DFT results

TiTa5C4 [C2/m] | r2SCAN | mean Bader effective charge QB of Ti: 1.76 e | mean Bader effective charge QB of Ta: 1.24 e | mean Bader effective charge QB of C: -1.99 e
Zn2Ni [P4/mmm] | r2SCAN | Ni 3d electron count per atom (filled states): 9.1 | Ni 3d-band center vs. EF (occupied states): -2.03 eV | Zn 3d electron count per atom (filled states): 10 | Zn 3d-band center vs. EF (occupied states): -7.28 eV
ZrIn2HgBr6 [R3] | r2SCAN+rVV10 | Br 4p electron count per atom (filled states): 5.3 | bromine 4p band centre (filled states only, valence band top at zero): -2.62 eV
Rb3Ba2NpTe6 [C2/m] | r2SCAN+rVV10 | maximum local spin magnetic moment μ_spin within a sphere: 3.20 μB
FeNiMg30O32 [P4/mmm] | r2SCAN+U | electric field gradient (EFG) Vzz at nickel nuclei: 0.35 ×10²¹ V/m² | EFG asymmetry parameter η at the Ni site: 0.00 | unsigned quadrupole coupling constant (QCC) of Ni: 1.36 MHz | highest nuclear quadrupole resonance frequency of nickel: 0.678 MHz | electric field gradient (EFG) Vzz at iron nuclei: 18.2 ×10²¹ V/m² | EFG asymmetry parameter η at the Fe site: 0.00
Au7Mn [Fm-3m] | r2SCAN | magnetisation μ0M: 0.00 T | spin polarization ratio at the Fermi energy (absolute value): 0.00 %
MnF5 [P21], (021) surface, ending in F over F, from the bulk band edges | r2SCAN+rVV10 (remark: The electron affinity lies outside the usual range, so it may be wrong) | surface ionization energy: 9.51 eV
RbAl(SO4)2 (rubidium aluminum sulfate) [C2/m] | r2SCAN | E_hull: 0.0 meV per atom | cohesive energy per atom: 4.81 eV per atom | density: 3.07 g/cm³